{"compound": "tetragonal AuV", "space_group": "P4/nmm", "method": "r2SCAN+SOC", "remark": "other calculations of this phase find no net moment", "magnetic moment [μB per formula unit]": 0.87}
{"compound": "tetragonal Cl₅TiTl₂", "space_group": "P4/mmm", "method": "r2SCAN+U+rVV10", "magnetic moment [μB per formula unit]": 0.00}
{"compound": "rhombohedral S₃SeSn₂", "space_group": "R3̄m", "method": "r2SCAN+rVV10", "magnetic moment [μB per formula unit]": 0.00}
{"compound": "BiInSeS2", "space_group": "Pnma", "method": "DFT (r2SCAN)", "magnetic moment [μB per formula unit]": 0.00}